Simulation summary

[DFT-r2SCAN] Ti6MnSb2 (P-62m, no. 189): E_form = -0.38 eV per atom
[DFT-r2SCAN] Mo2Ru3Ga (P4/mmm, no. 123): E_form = -0.08 eV per atom
[DFT-r2SCAN] Na3U2VSe6 (C2/m, no. 12): E_form = -1.49 eV per atom
[DFT-r2SCAN] Ca2PdZn (P4/mmm, no. 123): E_form = -0.42 eV per atom